Task: estimate the DFT-HSE06 result for Ag$_{2}$ScSn in P4/mmm.
Answer: DOS near E$_{F}$ (about ±0.2 eV) 0.405 states/eV per atom and mean Fermi velocity ⟨v$_{F}$⟩ 6.569 10⁵ m/s

Task: estimate the rev-vdW-DF2 result for SiTe in Fm$\bar{3}$m.
Answer: DOS near E$_{F}$ (about ±0.2 eV) 0.144 states/eV per atom, total-energy difference E − E_Cmc21 168.1 meV/atom and mean Fermi velocity ⟨v$_{F}$⟩ 6.227 10⁵ m/s

Q: What does DFT-PBEsol give for Co$_{5}$Ru$_{3}$ in Pmm2?
A: The DOS near E$_{F}$ (about ±0.2 eV) is 1.187 states/eV per atom, the spin polarization near E$_{F}$ is 8.62 % and the highest spin moment of any atom is 1.548 μ_B.

Task: estimate the DFT-HSE06 result for Cu$_{2}$La$_{3}$Sn$_{4}$ in C2/m (biaxially strained by -1% in the (100) plane).
Answer: DOS near E$_{F}$ (about ±0.2 eV) 0.321 states/eV per atom, E(ε) − E(0) 2.686 meV/atom and direction-averaged in-plane stress σ$_{ip}$ (positive for tension) -1.642 GPa

Task: estimate the DFT-PBEsol result for a (110)-oriented NbO$_{4}$Ru surface in I4$_{1}$md (thickness t = 9.6 Å).
Answer: DOS near E$_{F}$ (about ±0.2 eV) 0.408 states/eV per atom, spin polarization near E$_{F}$ -6.31 % and highest spin moment of any atom 0.533 μ_B

Task: estimate the DFT-PBEsol result for CoNi$_{5}$ in P2/m (+1.5% (100) biaxial strain, out-of-plane dimension fixed).
Answer: DOS near E$_{F}$ (about ±0.2 eV) 1.421 states/eV per atom, spin polarization near E$_{F}$ -76.80 %, highest spin moment of any atom 1.722 μ_B, E(ε) − E(0) 7.427 meV/atom and direction-averaged in-plane stress σ$_{ip}$ (positive for tension) 7.560 GPa

Q: What does DFT-PBEsol give for Y2AuZn in Fm-3m?
A: The DOS near E$_{F}$ (about ±0.2 eV) is 0.716 states/eV per atom.

Task: estimate the r²SCAN+rVV10 result for Se$_{4}$VZr in P2/m.
Answer: DOS near E$_{F}$ (about ±0.2 eV) 0.357 states/eV per atom, spin polarization near E$_{F}$ 65.12 % and highest spin moment of any atom 1.465 μ_B